| Formula | Space group | Case | Functional | Remark | Result |
|---|---|---|---|---|---|
| CuLi2As | P6_3/mmc | negative charge carriers (e⁻) | HSE06+SOC | - | Seebeck coefficient at 600 K and a carrier concentration of 1e+18 cm⁻³ 42 μV K⁻¹; Seebeck coefficient at 600 K and a carrier concentration of 1e+19 cm⁻³ 41 μV K⁻¹; Seebeck coefficient at 600 K and a carrier concentration of 1e+20 cm⁻³ 28 μV K⁻¹; Seebeck coefficient at 600 K and a carrier concentration of 1e+21 cm⁻³ -24 μV K⁻¹ |
| ScCuGeTe3 | Cmcm | - | r2SCAN+rVV10 | - | electronic DOS at the Fermi energy 0.12 per eV per atom |
| tetragonal yttrium digermanate | - | - | r2SCAN | - | temperature derivative of thermal pressure in the a direction at 300 K 1.9 MPa/K; thermal pressure coefficient along the b axis at 300 K 1.9 MPa/K; c-axis thermal pressure coefficient at 300 K 1.6 MPa/K |
| Cd3HgTe4 | P-4m2 | - | r2SCAN and r2SCAN+rVV10 | - | electronic part of the relative permittivity (εel) 8.76; ionic part of the relative permittivity 4.27; refractive index n 2.96; n_max − n_min 0.032; normal-incidence reflectance below the band gap 0.245; electronic contribution to the polarizability 47.7 Å³ per formula unit |
| TiTa3(PO4)6 | P1 | - | r2SCAN+U | - | mean atoms-in-molecules (AIM) charge on Ti 2.22 e; mean atoms-in-molecules (AIM) charge on Ta 3.18 e; mean atoms-in-molecules (AIM) charge on P 3.92 e; mean atoms-in-molecules (AIM) charge on O -1.47 e |
| AlYCO | R-3m | - | PBEsol | - | average volume per atom 13.2 Å3/atom |
| Ba2SnO8H8 | P2_1/c | - | r2SCAN | - | E_hull 0.0 meV/atom; crystal binding energy relative to isolated atoms 4.25 eV atom⁻¹; ρ 4.20 g/cc; energy of formation including the spin-orbit interaction -1.684 eV atom⁻¹ |
| AlCu | Pnma | - | r2SCAN | - | ωp 7.0 eV; root mean square electron velocity on the Fermi surface 1.09 ×10⁶ m/s; ħω_ln 18 meV; Allen–Dynes root-mean-square phonon frequency ω2 24 meV; EPC constant λ × second moment of the phonon energy ⟨ω²⟩ 160 meV²; λ-weighted median phonon energy 17 meV |
| PtRuNiU | Pmmm | - | r2SCAN | - | nickel electric field gradient (Vzz) -4.09 ×10²¹ V/m²; ηQ(Ni) 0.66; magnitude of the Ni quadrupole coupling constant 16.0 MHz; highest Ni NQR frequency 8.58 MHz; ruthenium electric field gradient (Vzz) -11.2 ×10²¹ V/m²; ηQ(Ru) 0.34 |
| Sc4C2F | R-3m | - | r2SCAN | - | electron count per formula unit in the interstitial region 0.18 |
| GeAsS | Pnna | P at the S position | r2SCAN+rVV10 with HSE06 band edges | - | PL band width W(300 K) for electron capture by the 0 state 0.25 eV |
| Zr3RhAl3 | Cmcm | - | r2SCAN | - | spectral reflectance R(λ) at 450 nm 45 %; spectral reflectance R(λ) at 550 nm 51 %; spectral reflectance R(λ) at 633 nm 52 %; spectral reflectance R(λ) at 650 nm 53 % |
| LaMg5Pt2 | Immm | - | r2SCAN | - | spectral reflectance R(λ) at 450 nm 62 %; spectral reflectance R(λ) at 550 nm 64 %; spectral reflectance R(λ) at 633 nm 71 %; spectral reflectance R(λ) at 650 nm 72 % |
| C16 copper dialuminide | - | T/K = 300 | r2SCAN | metallic, and in good metals electrons carry most of the heat; the lattice part leaves out scattering by electrons, so may be too high | electronic contribution to the thermal conductivity at 300 K (Wiedemann–Franz law) 130 W m-1 K-1; a-axis lattice thermal conductivity 5.4 W m-1 K-1; κ_lat (b axis) 5.4 W m-1 K-1; c-axis phonon thermal conductivity kph 6.6 W m-1 K-1 |
| ordered Sr0.5Ca0.5Sn3 | R-3m | - | r2SCAN | - | spectral width of the hyperbolic regime 0.00 eV; mean ε2 over 800–2500 nm (interband only, no Drude term) 63 |
| WSb2O6 | P-1 | - | r2SCAN+SOC | - | thermopower S (undoped, best-conducting direction, 900 K) -456 μV K⁻¹; thermoelectric power of the undoped crystal along its second-best conducting axis at 900 K -872 μV K⁻¹; 900 K undoped thermopower along the axis of third-highest σ 781 μV K⁻¹ |
| K6O2S | C2/m | - | r2SCAN+rVV10 | - | E_hull 77 meV/atom; crystal binding energy relative to isolated atoms 2.75 eV atom⁻¹; ρ 1.80 g/cc |
| HfNpSr2S6 | P2_1/c | - | r2SCAN | - | average volume per atom 24.9 Å3/atom |
| ZnBa2SbN | P2_1/m | T/K = 300 | r2SCAN+rVV10 | - | frequency at 50% cumulative lattice thermal conductivity 41 cm^-1; frequency at 90% cumulative lattice thermal conductivity 92 cm^-1 |
| In0.0625Al0.8125Ga0.125As0.9375Sb0.0625/GaAs, (001) orientation, at the in-plane lattice constant of AlAs0.9375Sb0.0625 | - | - | HSE06+SOC | - | conduction-band edge of the second layer above that of the first layer -0.281 eV; valence-band edge of the first layer above that of the second layer -0.376 eV; calculated band gap of the first layer 1.85 eV; calculated band gap of the second layer 1.19 eV |
| KC4O3SF9 | P-1 | - | r2SCAN+rVV10 | - | band gap pressure coefficient -25.5 meV/GPa; calculated band gap volume deformation potential 0.46 eV; calculated direct-gap volume deformation potential aV 0.46 eV; inverse volume compressibility 18.1 GPa |
| Gd2O2Te (gadolinium oxytelluride) | I4/mmm | T/K = 300 | r2SCAN | - | median phonon mean free path for heat conduction 6.5 nm; median vg of heat-carrying phonons 2.4 km s⁻¹; median lifetime of the phonons responsible for heat conduction 3.2 ps |
| VCu3SeS3 | Cmc2_1 | - | r2SCAN+rVV10 | - | r2SCAN phonon thermal conductivity in the a direction at 300 K from Boltzmann transport theory 9.22 W m-1 K-1; lattice thermal conductivity along the b axis at 300 K (BTE, r2SCAN) 9.56 W m-1 K-1; lattice contribution to the c-axis thermal conductivity at 300 K from Boltzmann transport theory at the r2SCAN level 8.82 W m-1 K-1; Λ at κ_cum/κL = 0.5 (r2SCAN phonon BTE, 300 K) 147.0 nm; average lattice thermal conductivity κL at 300 K without isotope scattering (Boltzmann transport equation, r2SCAN) 9.40 W m-1 K-1; four-phonon scattering fraction for heat-carrying modes at 300 K from the Boltzmann transport equation with r2SCAN 13.4 % |
| clinopyroxene magnesium metagermanate | - | Li at the Mg position, site 4e, (x, y, z) = (0, 0.73, 0.25), μ limit with the lowest defect E_form | r2SCAN with HSE06 band edges | further charges may be stable | E_form (EF at midgap) 0.84 eV |